Calculated properties

Compound	Space group	Theory	Result
La2GaSb4	No. 115	r²SCAN+rVV10	field gradient Vzz (La) -4.81 ×10²¹ V/m²; field gradient's asymmetry (La) 0.41; quadrupole coupling size (La) 24.0 MHz; highest NQR line (La) 5.04 MHz; field gradient Vzz (Ga) -0.52 ×10²¹ V/m²; field gradient's asymmetry (Ga) 0.00
RbHgInBr4	No. 12	r²SCAN+rVV10	field gradient Vzz (Rb) -1.63 ×10²¹ V/m²; field gradient's asymmetry (Rb) 0.90; quadrupole coupling size (Rb) 5.27 MHz; highest NQR line (Rb) 2.97 MHz; field gradient Vzz (In) 2.51 ×10²¹ V/m²; field gradient's asymmetry (In) 0.76
cubic quadruple perovskite PbMn7O12	-	r²SCAN+U	field gradient Vzz (Pb) 0.00 ×10²¹ V/m²; field gradient Vzz (O) -7.75 ×10²¹ V/m²; field gradient's asymmetry (O) 0.62; quadrupole coupling size (O) 4.80 MHz; highest NQR line (O) 1.35 MHz
Zr6MoBi2	No. 189	r2SCAN	field gradient Vzz (Mo) 4.07 ×10²¹ V/m²; field gradient's asymmetry (Mo) 0.00; quadrupole coupling size (Mo) 2.17 MHz; highest NQR line (Mo) 0.650 MHz; field gradient Vzz (Bi) 2.35 ×10²¹ V/m²; field gradient's asymmetry (Bi) 0.00
Mg3Pd2Hg3	P-62m	r2SCAN	field gradient Vzz (Mg) 1.68 ×10²¹ V/m²; field gradient's asymmetry (Mg) 0.72; quadrupole coupling size (Mg) 8.09 MHz; highest NQR line (Mg) 2.24 MHz; field gradient Vzz (Pd) -1.10 ×10²¹ V/m²; field gradient's asymmetry (Pd) 0.00
TlBaSrYCu2O7	No. 6	r²SCAN+U	field gradient Vzz (Sr) -4.23 ×10²¹ V/m²; field gradient's asymmetry (Sr) 0.05; quadrupole coupling size (Sr) 31.2 MHz; highest NQR line (Sr) 5.20 MHz; field gradient Vzz (Y) -2.11 ×10²¹ V/m²; field gradient's asymmetry (Y) 0.08
Cs3Sb2I6Br3	No. 164	r²SCAN+rVV10	field gradient Vzz (Sb) -3.50 ×10²¹ V/m²; field gradient's asymmetry (Sb) 0.00; quadrupole coupling size (Sb) 46.0 MHz; highest NQR line (Sb) 13.8 MHz; field gradient Vzz (I) 51.2 ×10²¹ V/m²; field gradient's asymmetry (I) 0.01
BaCu2Zn3	P6/mmm	r2SCAN	field gradient Vzz (Ba) 12.1 ×10²¹ V/m²; field gradient's asymmetry (Ba) 0.00; quadrupole coupling size (Ba) 69.1 MHz; highest NQR line (Ba) 34.6 MHz; field gradient Vzz (Cu) -1.12 ×10²¹ V/m²; field gradient's asymmetry (Cu) 0.00
La3InO6	No. 36	r2SCAN	field gradient Vzz (In) -9.78 ×10²¹ V/m²; field gradient's asymmetry (In) 0.46; quadrupole coupling size (In) 183 MHz; highest NQR line (In) 29.9 MHz
WFeNi2	No. 119	r2SCAN	field gradient Vzz (W) -1.06 ×10²¹ V/m²; field gradient's asymmetry (W) 0.00; field gradient Vzz (Fe) -2.81 ×10²¹ V/m²; field gradient's asymmetry (Fe) 0.00
GdCuAl2	No. 65	r2SCAN	field gradient Vzz (Gd) 5.06 ×10²¹ V/m²; field gradient's asymmetry (Gd) 0.40; quadrupole coupling size (Gd) 156 MHz; highest NQR line (Gd) 79.8 MHz; field gradient Vzz (Cu) -0.63 ×10²¹ V/m²; field gradient's asymmetry (Cu) 0.82
Ba2Ga7Ge	No. 115	r2SCAN	field gradient Vzz (Ba) 2.79 ×10²¹ V/m²; field gradient's asymmetry (Ba) 0.42; quadrupole coupling size (Ba) 15.9 MHz; highest NQR line (Ba) 8.20 MHz; field gradient Vzz (Ge) -10.8 ×10²¹ V/m²; field gradient's asymmetry (Ge) 0.00